{"compound": "EuZn2Si2O7", "space_group": "Cmcm, No. 63", "method": "DFT (r2SCAN)", "resistivity–mean free path product along the worst axis [×10⁻¹⁶ Ω m²]": 723}
{"compound": "BaMgRhAl2", "space_group": "P4/mmm", "method": "DFT (r2SCAN)", "resistivity–mean free path product along the worst axis [×10⁻¹⁶ Ω m²]": 40.8, "spin polarization of the current [%]": 31}
{"compound": "HfZn2Al5", "space_group": "C2/m", "method": "DFT (r2SCAN)", "resistivity–mean free path product along the worst axis [×10⁻¹⁶ Ω m²]": 16.2}
{"compound": "Au6ZnGa2", "space_group": "C2/m, No. 12", "method": "DFT (r2SCAN)", "resistivity–mean free path product along the worst axis [×10⁻¹⁶ Ω m²]": 15.9}